Computed values

- β-NaFeO2-type MgSiN2, point defect Al_Si, in the growth limit that most favours this defect: r²SCAN with HSE06 band edges (remark: further charges may be stable) formation energy in the 0 charge state with the Fermi level at the valence band maximum 1.89 eV, formation energy in the -1 charge state with the Fermi level at the valence band maximum 2.89 eV
- ordered Cu2Cd0.5Zn0.5SnS4 (P-42m), point defect Vac_Cd, in the growth limit that most favours this defect: r²SCAN with HSE06 band edges (remark: further charges may be stable) formation energy in the 0 charge state with the Fermi level at the valence band maximum 2.14 eV, formation energy in the -2 charge state with the Fermi level at the valence band maximum 2.54 eV
- titanium orthosilicate (TiSiO4) (F-43m), terbium incorporated on the titanium sublattice, at the defect's most favorable μ limit: r²SCAN with HSE06 band edges (remark: further charges may be stable) formation energy in the 0 charge state with the Fermi level at the valence band maximum 2.50 eV, formation energy in the -1 charge state with the Fermi level at the valence band maximum 4.63 eV
- YMgAlSe4 (Imma), point defect Ca_Y, in the growth limit that most favours this defect: r²SCAN+rVV10 with HSE06 band edges (remark: further charges may be stable) formation energy in the 0 charge state with the Fermi level at the valence band maximum 1.25 eV, formation energy in the -1 charge state with the Fermi level at the valence band maximum 1.62 eV
- CaAgP (P-62m), point defect Ca_Ag, in the growth limit that most favours this defect: r²SCAN with HSE06 band edges formation energy in the +1 charge state with the Fermi level at the valence band maximum 0.87 eV, formation energy in the 0 charge state with the Fermi level at the valence band maximum 1.02 eV
- HoAl3(BO3)4 (R32), interstitial H, in the growth that favours it most: r²SCAN with HSE06 band edges (remark: further charges may be stable) formation energy in the +1 charge state with the Fermi level at the valence band maximum -1.86 eV, formation energy in the -1 charge state with the Fermi level at the valence band maximum 7.27 eV
- LiAg2PS4 (I-42m), point defect Cd_Ag, in the growth limit that most favours this defect: r²SCAN with HSE06 band edges formation energy in the +1 charge state with the Fermi level at the valence band maximum -0.40 eV, formation energy in the -1 charge state with the Fermi level at the valence band maximum 3.60 eV
- Zn4TeSe3 (R3m), interstitial H, in the growth that favours it most: r²SCAN+rVV10 with HSE06 band edges formation energy in the +1 charge state with the Fermi level at the valence band maximum 1.62 eV, formation energy in the -1 charge state with the Fermi level at the valence band maximum 3.11 eV
- ordered Sc0.5Al0.5N (Pmc2_1), point defect O_N, Wyckoff position 2b at (0.5, 0.36, 0.1), most favourable chemical potential limit for the defect: r²SCAN with HSE06 band edges formation energy in the +1 charge state with the Fermi level at the valence band maximum -2.54 eV, formation energy in the -1 charge state with the Fermi level at the valence band maximum 5.04 eV
- alpha-Mg2V2O7, point defect Va_O, crystallographic site 4e at (0.25, 0.14, 0.68), synthesis conditions most favoring the defect: r²SCAN with HSE06 band edges (remark: further charges may be stable) formation energy in the +2 charge state with the Fermi level at the valence band maximum -3.23 eV, formation energy in the +1 charge state with the Fermi level at the valence band maximum -0.74 eV, formation energy in the 0 charge state with the Fermi level at the valence band maximum 2.84 eV
- CaWO4 (I41/a), interstitial W, in the growth that favours it most: r²SCAN with HSE06 band edges (remark: further charges may be stable) formation energy in the +4 charge state with the Fermi level at the valence band maximum -7.43 eV, formation energy in the +3 charge state with the Fermi level at the valence band maximum -5.34 eV, formation energy in the +2 charge state with the Fermi level at the valence band maximum -3.02 eV, formation energy in the 0 charge state with the Fermi level at the valence band maximum 4.31 eV
- CaB4S7 (Pmn2_1), point defect S_i, in the growth limit that most favours this defect: r²SCAN with HSE06 band edges formation energy in the +2 charge state with the Fermi level at the valence band maximum 1.08 eV, formation energy in the +1 charge state with the Fermi level at the valence band maximum 1.76 eV, formation energy in the 0 charge state with the Fermi level at the valence band maximum 2.93 eV, formation energy in the -1 charge state with the Fermi level at the valence band maximum 6.76 eV, formation energy in the -2 charge state with the Fermi level at the valence band maximum 10.14 eV
- KZn2(BO3)Cl2 (R32), point defect H_i, in the growth limit that most favours this defect: r²SCAN with HSE06 band edges formation energy in the +1 charge state with the Fermi level at the valence band maximum -1.47 eV, formation energy in the 0 charge state with the Fermi level at the valence band maximum 2.94 eV, formation energy in the -1 charge state with the Fermi level at the valence band maximum 5.93 eV
- Zn2Sn2As3N (C2), Al on Zn's site, in equilibrium with the phases into which the crystal would decompose: r²SCAN with HSE06 band edges (remark: further charges may be stable) formation energy in the +1 charge state with the Fermi level at the valence band maximum 1.79 eV, formation energy in the 0 charge state with the Fermi level at the valence band maximum 2.07 eV
- SrSeO3 (P2_1/m), point defect Vac_O, crystallographic site 2e at (0.83, 0.25, 0.89), synthesis conditions most favoring the defect: r²SCAN with HSE06 band edges (remark: further charges may be stable) formation energy in the +2 charge state with the Fermi level at the valence band maximum -2.35 eV, formation energy in the +1 charge state with the Fermi level at the valence band maximum -0.91 eV, formation energy in the 0 charge state with the Fermi level at the valence band maximum 1.05 eV
- wolframite-type InVO4 (P2/c), interstitial O, in the growth that favours it most: r²SCAN with HSE06 band edges formation energy in the +1 charge state with the Fermi level at the valence band maximum 2.11 eV, formation energy in the 0 charge state with the Fermi level at the valence band maximum 3.22 eV, formation energy in the -1 charge state with the Fermi level at the valence band maximum 6.05 eV, formation energy in the -2 charge state with the Fermi level at the valence band maximum 7.87 eV
- ordered In0.875Al0.125As (F-43m), point defect Sn_In, Wyckoff site 4a, (x, y, z) = (0, 0, 0), atomic chemical potentials minimizing the defect formation energy: r²SCAN+rVV10 with HSE06 band edges (remark: further charges may be stable) formation energy in the +1 charge state with the Fermi level at the valence band maximum -0.60 eV, formation energy in the 0 charge state with the Fermi level at the valence band maximum 0.09 eV
- GaAl2Sb3 (Cc), Si on Al's site, site 4a at -0.0 0.25 0.5, in the growth that favours it most: r²SCAN+rVV10 with HSE06 band edges formation energy in the +1 charge state with the Fermi level at the valence band maximum 0.12 eV, formation energy in the 0 charge state with the Fermi level at the valence band maximum 1.61 eV, formation energy in the -1 charge state with the Fermi level at the valence band maximum 2.83 eV, formation energy in the -2 charge state with the Fermi level at the valence band maximum 4.84 eV
- pseudocubic Si3P4 (P-43m), point defect S_P, in the growth limit that most favours this defect: r²SCAN with HSE06 band edges (remark: further charges may be stable) formation energy in the +1 charge state with the Fermi level at the valence band maximum 0.12 eV, formation energy in the 0 charge state with the Fermi level at the valence band maximum 1.09 eV
- beta-Y2Si2O7 (C2/m), point defect Pr_Y, in the growth limit that most favours this defect: r²SCAN with HSE06 band edges formation energy in the 0 charge state with the Fermi level at the valence band maximum 0.34 eV, formation energy in the -1 charge state with the Fermi level at the valence band maximum 7.05 eV
- SnS2 (Fd-3m), point defect S_Sn, in the growth limit that most favours this defect: r²SCAN with HSE06 band edges formation energy in the 0 charge state with the Fermi level at the valence band maximum 1.97 eV
- Na2MgSi5O12 pyroxene, point defect Na_Mg, in the growth limit that most favours this defect: r²SCAN with HSE06 band edges (remark: further charges may be stable) formation energy in the 0 charge state with the Fermi level at the valence band maximum 2.44 eV, formation energy in the -1 charge state with the Fermi level at the valence band maximum 3.79 eV
- perovskite KMgF3, point defect O_F, in the growth limit that most favours this defect: r²SCAN with HSE06 band edges formation energy in the 0 charge state with the Fermi level at the valence band maximum 1.57 eV, formation energy in the -1 charge state with the Fermi level at the valence band maximum 6.55 eV
- In2TeO6 (P321), point defect H_i, in the growth limit that most favours this defect: r²SCAN with HSE06 band edges formation energy in the +1 charge state with the Fermi level at the valence band maximum -2.34 eV, formation energy in the 0 charge state with the Fermi level at the valence band maximum 0.72 eV
- B2AsP (P-4m2), point defect P_B, in the growth limit that most favours this defect: r²SCAN with HSE06 band edges formation energy in the +2 charge state with the Fermi level at the valence band maximum 2.05 eV, formation energy in the +1 charge state with the Fermi level at the valence band maximum 3.00 eV, formation energy in the 0 charge state with the Fermi level at the valence band maximum 4.53 eV, formation energy in the -1 charge state with the Fermi level at the valence band maximum 6.83 eV
- In4As3P (P-43m), P vacancy, in the growth that favours it most: r²SCAN+rVV10 with HSE06 band edges (remark: further charges may be stable) formation energy in the +3 charge state with the Fermi level at the valence band maximum 1.53 eV, formation energy in the +2 charge state with the Fermi level at the valence band maximum 1.76 eV, formation energy in the +1 charge state with the Fermi level at the valence band maximum 1.50 eV, formation energy in the -1 charge state with the Fermi level at the valence band maximum 2.78 eV, formation energy in the -2 charge state with the Fermi level at the valence band maximum 4.19 eV
- tetragonal SnO, point defect F_O, in the growth limit that most favours this defect: r²SCAN+rVV10 with HSE06 band edges (remark: further charges may be stable) formation energy in the +1 charge state with the Fermi level at the valence band maximum 0.29 eV, formation energy in the 0 charge state with the Fermi level at the valence band maximum 0.55 eV
- ordered Hf0.5Ti0.5O2 (P-1), point defect Ti_i, in the growth limit that most favours this defect: r²SCAN with HSE06 band edges (remark: further charges may be stable) formation energy in the +4 charge state with the Fermi level at the valence band maximum -11.39 eV, formation energy in the +3 charge state with the Fermi level at the valence band maximum -8.39 eV, formation energy in the +2 charge state with the Fermi level at the valence band maximum -5.14 eV, formation energy in the 0 charge state with the Fermi level at the valence band maximum 3.04 eV
- antifluorite Na2Se (Fm-3m), Mg on Na's site, in the growth that favours it most: r²SCAN+rVV10 with HSE06 band edges formation energy in the +1 charge state with the Fermi level at the valence band maximum -2.14 eV, formation energy in the 0 charge state with the Fermi level at the valence band maximum 0.82 eV
- ordered Hf0.75Zr0.25O2 (P-1), point defect Zr_i, in the growth limit that most favours this defect: r²SCAN with HSE06 band edges (remark: further charges may be stable) formation energy in the +4 charge state with the Fermi level at the valence band maximum -9.85 eV, formation energy in the +3 charge state with the Fermi level at the valence band maximum -6.87 eV, formation energy in the +2 charge state with the Fermi level at the valence band maximum -3.28 eV, formation energy in the +1 charge state with the Fermi level at the valence band maximum 0.74 eV, formation energy in the 0 charge state with the Fermi level at the valence band maximum 4.96 eV, formation energy in the -1 charge state with the Fermi level at the valence band maximum 10.09 eV
- zinc-blende GaP (F-43m), interstitial H, in the growth that favours it most: r²SCAN with HSE06 band edges formation energy in the +1 charge state with the Fermi level at the valence band maximum 1.17 eV, formation energy in the -1 charge state with the Fermi level at the valence band maximum 3.73 eV
- Li5TaO5 (C2/m), Cl on O's site, site 4i at 0.16 0 0.82, in the growth that favours it most: r²SCAN with HSE06 band edges (remark: further charges may be stable) formation energy in the +1 charge state with the Fermi level at the valence band maximum -2.19 eV, formation energy in the 0 charge state with the Fermi level at the valence band maximum 2.24 eV